With DFT (PBEsol), we obtain for monoclinic BaSF in No. 12 a formation energy from the elements of -2.69 eV/atom. With r²SCAN+rVV10 and r²SCAN, we obtain for orthorhombic rubidium pentasulfide (Rb2S5) in No. 19 (remark: signs depend on the cell's orientation) an e14 component of the piezoelectric stress tensor of 0.05 C/m2, an e25 component of the piezoelectric stress tensor of -0.08 C/m2 and an e36 component of the piezoelectric stress tensor of 0.00 C/m2. With r²SCAN+rVV10, we obtain for K3LaCe2Se6 in C2/m a ⟨V_Bader⟩(K) of 21.8 Å³, a ⟨V_Bader⟩(La) of 22.3 Å³, a ⟨V_Bader⟩(Ce) of 21.6 Å³ and a ⟨V_Bader⟩(Se) of 40.9 Å³. With phonons alone in r²SCAN, at 300 K, we obtain for tetragonal GaNbTi2H in No. 123 an electron MFP at 300 K from r²SCAN of 2.1 nm.